AMSET (r²SCAN's bands fitted to HSE06's, with spin-orbit coupling) gives AgLuSe$_{2}$ [P2$_{1}$2$_{1}$2$_{1}$] (temperature: 300, bands: hse06, carriers: electrons, doping: 19) a mobility of electrons at 300 K by AMSET along the second-best axis of 10 cm²/(V s), a share of polar phonons in the pure crystal's scattering of electrons at 300 K of 98 %, a rate at which polar phonons scatter electrons in the pure crystal at 300 K of 111.6 per ps, a conductivity with 10¹⁹ electrons per cm³ at 300 K by AMSET of 58 S/cm and a Seebeck coefficient with 10¹⁹ electrons per cm³ at 300 K by AMSET of -279 μV/K.

r²SCAN gives InK$_{2}$Sb$_{2}$ [Pnma] (temperature: 300, carriers: electrons, doping: 19) a mobility of electrons at 300 K by AMSET along the second-best axis of 7 cm²/(V s), a share of polar phonons in the pure crystal's scattering of electrons at 300 K of 97 %, a rate at which polar phonons scatter electrons in the pure crystal at 300 K of 155.5 per ps, a mobility with 10¹⁹ electrons per cm³ at 300 K by AMSET of 19 cm²/(V s), a conductivity with 10¹⁹ electrons per cm³ at 300 K by AMSET of 31 S/cm and an electrons' deformation potential of 1.2 eV.